Calculated properties

compound	symmetry	theory	result
CaLiRb₂Br₅	Cmc2₁	r2SCAN+rVV10	unit cell volume 1161 Å³; number of formula units Z 4
TaCaO₃	Pm-3m	GGA-PBEsol	volume of the unit cell (5 atoms) 63.37 Å³